Computed values

BaO3Sr2 (No. 164), hydrogen in an interstitial position (H_i), in the growth that favours it most
functional: r²SCAN with HSE06 band edges
remark: further charges may be stable
formation energy with Fermi level at valence band top (charge +1): -1.50 eV
formation energy with Fermi level at valence band top (charge -1): 4.79 eV

half-Heusler PdSbSc, substitutional tin impurity at the antimony site (SnSb), in the growth that favours it most
functional: r²SCAN with HSE06 band edges
remark: Its formation energy is below zero at every Fermi level, so either the crystal takes up this defect in bulk, or a competing phase that would limit it isn't listed
formation energy with Fermi level at valence band top (charge 0): -0.34 eV
formation energy with Fermi level at valence band top (charge -1): -0.33 eV

As4Cd2GeSi (No. 82), hydrogen in an interstitial position (H_i), in the growth that favours it most
functional: r²SCAN+rVV10 with HSE06 band edges
formation energy with Fermi level at valence band top (charge +1): 1.02 eV
formation energy with Fermi level at valence band top (charge -1): 2.43 eV

Ag2GeS2Te (No. 44), substitutional antimony impurity at the germanium site (SbGe), in the growth that favours it most
functional: r²SCAN+rVV10 with HSE06 band edges
formation energy with Fermi level at valence band top (charge +1): 0.44 eV
formation energy with Fermi level at valence band top (charge 0): 1.00 eV
formation energy with Fermi level at valence band top (charge -1): 1.82 eV

Dy2O3 (Ia-3), Cr on Dy's site, site 8a at 0 0 0, in the growth that favours it most
functional: r²SCAN with HSE06 band edges
formation energy with Fermi level at valence band top (charge +3): -1.97 eV
formation energy with Fermi level at valence band top (charge +2): -1.45 eV
formation energy with Fermi level at valence band top (charge +1): -0.41 eV
formation energy with Fermi level at valence band top (charge 0): 1.35 eV
formation energy with Fermi level at valence band top (charge -1): 5.98 eV
formation energy with Fermi level at valence band top (charge -2): 11.43 eV

Mg6TiO8 (Fm-3m), interstitial O, in the growth that favours it most
functional: r²SCAN with HSE06 band edges
formation energy with Fermi level at valence band top (charge +1): 2.11 eV
formation energy with Fermi level at valence band top (charge 0): 3.51 eV
formation energy with Fermi level at valence band top (charge -1): 7.71 eV
formation energy with Fermi level at valence band top (charge -2): 12.52 eV

AsBi2Ca6P (No. 14), substitutional carbon impurity at the arsenic site (CAs), in the growth that favours it most
functional: r²SCAN+rVV10 with HSE06 band edges
formation energy with Fermi level at valence band top (charge +1): 2.49 eV
formation energy with Fermi level at valence band top (charge 0): 2.55 eV
formation energy with Fermi level at valence band top (charge -1): 3.18 eV

Gd2S3-type Y2O3 (Pnma), interstitial Li, in the growth that favours it most
functional: r²SCAN with HSE06 band edges
formation energy with Fermi level at valence band top (charge +1): -3.41 eV
formation energy with Fermi level at valence band top (charge 0): 0.85 eV